First-principles data

Q: What does r²SCAN give for CaLaPuO₆ in P3̄1c, No. 163?
A: The energy above the hull (EAH) is 45 meV/atom, the cohesive energy Ec is 5.94 eV per atom, the ρ_calc is 6.14 g/cm³ and the spin-orbit-corrected formation energy per atom is -3.089 eV per atom.